First-principles data

| formula | space group | functional | Weiss temperature θW [K] |
|---|---|---|---|
| monoclinic Mn3Si3O10 | C2/c, monoclinic | r2SCAN+U | 2.9 |